Simulation summary

Calculations on tetragonal CdOPrSb [P4/nmm] with r2SCAN meta-GGA yield a Fröhlich coupling constant α_h of 1.0 and a Frohlich parameter (electron) of 1.6.